Simulation summary

We ran HSE06 with spin–orbit coupling on p-type carriers in ScSeS in C2/m, no. 12 and found that its thermoelectric power (TEP) at 900 K with doping of 1e+18 per cubic centimetre is 419 μV K⁻¹, its thermoelectric power (TEP) at 900 K with doping of 1e+19 per cubic centimetre is 530 μV K⁻¹, its thermoelectric power (TEP) at 900 K with doping of 1e+20 per cubic centimetre is 342 μV K⁻¹ and its thermoelectric power (TEP) at 900 K with doping of 1e+21 per cubic centimetre is 160 μV K⁻¹.

We ran r²SCAN with spin–orbit coupling on p-type carriers in CuIn$_{2}$PS$_{2}$ in I$\bar{4}$m2, no. 119 (remark: The undoped crystal's own electrons and holes change the coefficient by 10 μV/K or more up to 10¹⁸ per cm³ at 300 K, up to 10¹⁹ at 600 K and up to 10²⁰ at 900 K, and the second set's often at heavier doping and lower temperature too. Those values, of which some even have their sign reversed, hang on the gap, and on giving electrons and holes the same relaxation time. r2SCAN usually makes a gap too narrow. HSE06 gives these bands a gap of 0.97 eV) and found that its thermoelectric power (TEP) at 900 K with doping of 1e+18 per cubic centimetre is -110 μV K⁻¹, its thermoelectric power (TEP) at 900 K with doping of 1e+19 per cubic centimetre is -56 μV K⁻¹, its thermoelectric power (TEP) at 900 K with doping of 1e+20 per cubic centimetre is 286 μV K⁻¹ and its thermoelectric power (TEP) at 900 K with doping of 1e+21 per cubic centimetre is 179 μV K⁻¹.

We ran HSE06 with spin–orbit coupling on p-type carriers in HfZr$_{2}$N$_{4}$ in Cmcm, no. 63 and found that its thermoelectric power (TEP) at 900 K with doping of 1e+18 per cubic centimetre is 76 μV K⁻¹, its thermoelectric power (TEP) at 900 K with doping of 1e+19 per cubic centimetre is 441 μV K⁻¹, its thermoelectric power (TEP) at 900 K with doping of 1e+20 per cubic centimetre is 283 μV K⁻¹ and its thermoelectric power (TEP) at 900 K with doping of 1e+21 per cubic centimetre is 118 μV K⁻¹.

We ran r²SCAN with spin–orbit coupling on p-type carriers in Mg$_{3}$V$_{2}$O$_{8}$ in Cmce, no. 64 and found that its thermoelectric power (TEP) at 900 K with doping of 1e+18 per cubic centimetre is 820 μV K⁻¹, its thermoelectric power (TEP) at 900 K with doping of 1e+19 per cubic centimetre is 622 μV K⁻¹, its thermoelectric power (TEP) at 900 K with doping of 1e+20 per cubic centimetre is 424 μV K⁻¹ and its thermoelectric power (TEP) at 900 K with doping of 1e+21 per cubic centimetre is 231 μV K⁻¹.

We ran r²SCAN with spin–orbit coupling on mobile electrons in Sr$_{3}$Sn$_{2}$O$_{7}$ in I4/mmm, no. 139 and found that its thermoelectric power (TEP) at 900 K with doping of 1e+18 per cubic centimetre is -506 μV K⁻¹, its thermoelectric power (TEP) at 900 K with doping of 1e+19 per cubic centimetre is -310 μV K⁻¹ and its thermoelectric power (TEP) at 900 K with doping of 1e+20 per cubic centimetre is -135 μV K⁻¹.

We ran r²SCAN with spin–orbit coupling on mobile electrons in La$_{4}$O$_{4}$Se$_{2}$S in Amm2, no. 38 and found that its thermoelectric power (TEP) at 900 K with doping of 1e+18 per cubic centimetre is -661 μV K⁻¹, its thermoelectric power (TEP) at 900 K with doping of 1e+19 per cubic centimetre is -463 μV K⁻¹, its thermoelectric power (TEP) at 900 K with doping of 1e+20 per cubic centimetre is -271 μV K⁻¹ and its thermoelectric power (TEP) at 900 K with doping of 1e+21 per cubic centimetre is -101 μV K⁻¹.

When electrons in Mg2GaSbN4 in Pmn21 is calculated with HSE06 with spin–orbit coupling, the thermoelectric power (TEP) at 900 K with doping of 1e+18 per cubic centimetre is -442 μV K⁻¹, the thermoelectric power (TEP) at 900 K with doping of 1e+19 per cubic centimetre is -249 μV K⁻¹ and the thermoelectric power (TEP) at 900 K with doping of 1e+20 per cubic centimetre is -93 μV K⁻¹.

We ran HSE06 with spin–orbit coupling on electrons in SrHf(AsO4)2 in C2/m and found that its thermoelectric power (TEP) at 900 K with doping of 1e+18 per cubic centimetre is -674 μV K⁻¹, its thermoelectric power (TEP) at 900 K with doping of 1e+19 per cubic centimetre is -476 μV K⁻¹, its thermoelectric power (TEP) at 900 K with doping of 1e+20 per cubic centimetre is -280 μV K⁻¹ and its thermoelectric power (TEP) at 900 K with doping of 1e+21 per cubic centimetre is -99 μV K⁻¹.

When mobile electrons in LaAgSeS in R$\bar{3}$m, no. 166 is calculated with HSE06 with spin–orbit coupling, the thermoelectric power (TEP) at 900 K with doping of 1e+18 per cubic centimetre is -602 μV K⁻¹, the thermoelectric power (TEP) at 900 K with doping of 1e+19 per cubic centimetre is -406 μV K⁻¹, the thermoelectric power (TEP) at 900 K with doping of 1e+20 per cubic centimetre is -228 μV K⁻¹ and the thermoelectric power (TEP) at 900 K with doping of 1e+21 per cubic centimetre is -111 μV K⁻¹.

We ran r²SCAN with spin–orbit coupling on holes in MgAl2Te4 in I-4 and found that its thermoelectric power (TEP) at 900 K with doping of 1e+18 per cubic centimetre is 707 μV K⁻¹, its thermoelectric power (TEP) at 900 K with doping of 1e+19 per cubic centimetre is 508 μV K⁻¹, its thermoelectric power (TEP) at 900 K with doping of 1e+20 per cubic centimetre is 313 μV K⁻¹ and its thermoelectric power (TEP) at 900 K with doping of 1e+21 per cubic centimetre is 137 μV K⁻¹.

We ran HSE06 with spin–orbit coupling on mobile electrons in BaSn$_{2}$ in P$\bar{3}$m1, no. 164 and found that its thermoelectric power (TEP) at 900 K with doping of 1e+18 per cubic centimetre is -2 μV K⁻¹, its thermoelectric power (TEP) at 900 K with doping of 1e+19 per cubic centimetre is -10 μV K⁻¹, its thermoelectric power (TEP) at 900 K with doping of 1e+20 per cubic centimetre is -89 μV K⁻¹ and its thermoelectric power (TEP) at 900 K with doping of 1e+21 per cubic centimetre is -105 μV K⁻¹.

When mobile electrons in CuAuAl$_{2}$Te$_{4}$ in I$\bar{4}$, no. 82 is calculated with HSE06 with spin–orbit coupling, the thermoelectric power (TEP) at 900 K with doping of 1e+18 per cubic centimetre is -440 μV K⁻¹, the thermoelectric power (TEP) at 900 K with doping of 1e+19 per cubic centimetre is -265 μV K⁻¹ and the thermoelectric power (TEP) at 900 K with doping of 1e+20 per cubic centimetre is -184 μV K⁻¹.

When p-type carriers in Na$_{2}$CdSnS$_{4}$ in I$\bar{4}$, no. 82 is calculated with r²SCAN with spin–orbit coupling, the thermoelectric power (TEP) at 900 K with doping of 1e+18 per cubic centimetre is 725 μV K⁻¹, the thermoelectric power (TEP) at 900 K with doping of 1e+19 per cubic centimetre is 527 μV K⁻¹, the thermoelectric power (TEP) at 900 K with doping of 1e+20 per cubic centimetre is 333 μV K⁻¹ and the thermoelectric power (TEP) at 900 K with doping of 1e+21 per cubic centimetre is 160 μV K⁻¹.

We ran HSE06 with spin–orbit coupling on p-type carriers in Ba$_{3}$AsN in P6$_{3}$/mmc, no. 194 and found that its thermoelectric power (TEP) at 900 K with doping of 1e+18 per cubic centimetre is 572 μV K⁻¹, its thermoelectric power (TEP) at 900 K with doping of 1e+19 per cubic centimetre is 378 μV K⁻¹, its thermoelectric power (TEP) at 900 K with doping of 1e+20 per cubic centimetre is 212 μV K⁻¹ and its thermoelectric power (TEP) at 900 K with doping of 1e+21 per cubic centimetre is 125 μV K⁻¹.

We ran r²SCAN with spin–orbit coupling on p-type carriers in BiInTe$_{2}$ in R3m, no. 160 (remark: The undoped crystal's own electrons and holes change the coefficient by 10 μV/K or more up to 10²⁰ per cm³ at 300 K, up to 10²⁰ at 600 K and up to 10²⁰ at 900 K, and the second set's often at heavier doping and lower temperature too. Those values hang on the overlap, and on giving electrons and holes the same relaxation time. r2SCAN can close a real gap. HSE06 gives these bands no gap) and found that its thermoelectric power (TEP) at 900 K with doping of 1e+18 per cubic centimetre is 13 μV K⁻¹, its thermoelectric power (TEP) at 900 K with doping of 1e+19 per cubic centimetre is 19 μV K⁻¹, its thermoelectric power (TEP) at 900 K with doping of 1e+20 per cubic centimetre is 66 μV K⁻¹ and its thermoelectric power (TEP) at 900 K with doping of 1e+21 per cubic centimetre is 93 μV K⁻¹.

When holes in RbSb4F13 in I4/m is calculated with r²SCAN with spin–orbit coupling (remark: The holes are so heavy that they may hop rather than move in bands, which the calculation assumes), the thermoelectric power (TEP) at 900 K with doping of 1e+18 per cubic centimetre is 846 μV K⁻¹, the thermoelectric power (TEP) at 900 K with doping of 1e+19 per cubic centimetre is 648 μV K⁻¹, the thermoelectric power (TEP) at 900 K with doping of 1e+20 per cubic centimetre is 450 μV K⁻¹ and the thermoelectric power (TEP) at 900 K with doping of 1e+21 per cubic centimetre is 252 μV K⁻¹.